{"formula": "Ca2RuAsO6", "sg": "C2/m", "xc": "DFT-r2SCAN", "remark": "another spin order may be lower", "net moment per formula unit [μB]": 1.0}
{"formula": "Tb3O4F", "sg": "C2/m", "xc": "DFT-r2SCAN", "remark": "4f moments left out", "net moment per formula unit [μB]": 0.00}
{"formula": "RhAl2", "sg": "I4/mmm", "xc": "DFT-r2SCAN", "net moment per formula unit [μB]": 0.00}
{"formula": "Li2V3SeO8", "sg": "R-3m", "xc": "DFT-r2SCAN", "remark": "another spin order may be lower", "net moment per formula unit [μB]": 5.00}
{"formula": "Zn2NI", "sg": "Pnma", "xc": "r²SCAN+rVV10", "net moment per formula unit [μB]": 0.00}
{"formula": "ZnFe2O3", "sg": "F222", "xc": "r²SCAN+U", "net moment per formula unit [μB]": 0.00}
{"formula": "BaTaAg", "sg": "Cmmm", "xc": "DFT-r2SCAN", "net moment per formula unit [μB]": 0.00}
{"formula": "Y2CF2", "sg": "P-3m1", "xc": "r²SCAN+D4", "net moment per formula unit [μB]": 0.00}
{"formula": "FeAlSn", "sg": "I4mm", "xc": "WC", "remark": "other calculations of this phase find no net moment", "net moment per formula unit [μB]": 1.00}
{"formula": "Mn4Rh4Co3IrSi4", "sg": "P-43m", "xc": "DFT-HSE06", "remark": "another spin order may be lower", "net moment per formula unit [μB]": 20.20}
{"formula": "DyRuAsO", "sg": "P4/nmm", "xc": "DFT-HSE06", "remark": "another spin order may be lower", "net moment per formula unit [μB]": 5.00}
{"formula": "TlSbS2", "sg": "P2/c", "xc": "r²SCAN+rVV10", "net moment per formula unit [μB]": 0.00}
{"formula": "Ca(ClO2)2", "sg": "P-1", "xc": "r²SCAN+rVV10", "net moment per formula unit [μB]": 0.00}
{"formula": "Ta3WSe8", "sg": "Cm", "xc": "r²SCAN+rVV10", "net moment per formula unit [μB]": 0.92}
{"formula": "Au5Ge3F", "sg": "C2/m", "xc": "DFT-r2SCAN", "net moment per formula unit [μB]": 0.00}
{"formula": "In2GaAlO6", "sg": "P-6m2", "xc": "DFT-HSE06", "net moment per formula unit [μB]": 0.00}
{"formula": "ScZrCuGa", "sg": "F-43m", "xc": "DFT-r2SCAN", "net moment per formula unit [μB]": 0.97}
{"formula": "CsTl2Bi2Ta3O12", "sg": "R-3m", "xc": "DFT-r2SCAN", "net moment per formula unit [μB]": 0.00}
{"formula": "MnCrB2", "sg": "Amm2", "xc": "DFT-PBEsol", "remark": "other calculations of this phase find no net moment", "net moment per formula unit [μB]": 1.78}
{"formula": "Fe2Sc2S5", "sg": "Cmc2_1", "xc": "DFT-r2SCAN", "net moment per formula unit [μB]": 0.00}
{"formula": "Ca2NiB6O12", "sg": "R-3", "xc": "DFT-r2SCAN", "remark": "another spin order may be lower", "net moment per formula unit [μB]": 2.00}
{"formula": "magnetite (Fe3O4)", "sg": "Fd-3m", "xc": "B3LYP", "net moment per formula unit [μB]": 4.00}
{"formula": "Hf3V2Ga3", "sg": "P63/mcm", "xc": "DFT-PBE", "net moment per formula unit [μB]": 0.06}
{"formula": "TiReS2Se2", "sg": "P3m1", "xc": "r²SCAN+rVV10", "remark": "another spin order may be lower", "net moment per formula unit [μB]": 0.78}